Calculated properties

crystal, symmetry, case, functional, remark, result
2H-AlN, -, lithium-lithium pair (Li(Al)–Li(Al)), HSE, Li_Al–Li_Al can rearrange into a lower defect, total magnetic moment in charge state -2 2 μ_B; total magnetic moment in charge state -3 1 μ_B
A-La2O3, -, nitrogen-zirconium pair (N(O)–Zr(La)), HSE, the host may rearrange around N_O–Zr_La(+5); N_O–Zr_La(+5) may not be converged, total magnetic moment in charge state +5 1 μ_B
monoclinic HfO2, -, calcium-calcium pair (Ca(Hf)–Ca(Hf)), HSE, -, total magnetic moment in charge state -4 0 μ_B
monoclinic ZrO2, -, chlorine atom occupying an oxygen lattice site (Cl(O)), HSE, the host may rearrange around Cl_O(+3), total magnetic moment in charge state +3 0 μ_B
β-Ga2O3, "C2/m, No. 12", germanium-silicon pair (Ge(Ga)–Si(Ga)), HSE, -, total magnetic moment in charge state +2 0 μ_B
cubic In2O3, -, vacancy-hydrogen pair (v(O)–H(i)), HSE, the atom fills the vacancy, total magnetic moment in charge state +1 0 μ_B
alpha-quartz SiO2, -, hafnium-hafnium pair (Hf(Si)–Hf(Si)), HSE, -, total magnetic moment in charge state +1 1 μ_B; total magnetic moment in charge state 0 0 μ_B; total magnetic moment in charge state -1 1 μ_B
theta-Al2O3, C2/m, Hf on Al's site next to a vacancy of Al, HSE, another spin is within 0.1 eV, total magnetic moment in charge state +1 3 μ_B; total magnetic moment in charge state 0 2 μ_B
diamond cubic Si, Fd-3m, Si vacancy, HSE, another spin is within 0.1 eV, total magnetic moment in charge state 0 0 μ_B; total magnetic moment in charge state -1 3 μ_B
β-Si3N4, -, carbon-phosphorus pair (C(Si)–P(Si)), HSE, C_Si–P_Si(-5) can rearrange into a lower defect; C_Si–P_Si(-5) has rearranged away from the named sites; the host may rearrange around C_Si–P_Si(-5); C_Si–P_Si(-5) may not be converged; some electrons of C_Si–P_Si(-5) may be the host's own, total magnetic moment in charge state -5 0 μ_B
InGaZnO4, P2/m, "N on O's site next to Zn on Ga's site, an ordered alloy", HSE, the host may rearrange around N_O–Zn_Ga(+4); N_O–Zn_Ga(+4) may not be converged, total magnetic moment in charge state +4 0 μ_B
Si2N2O, Cmc21, B on Si's site next to B on Si's site, HSE, the host may rearrange around B_Si–B_Si(0), total magnetic moment in charge state 0 0 μ_B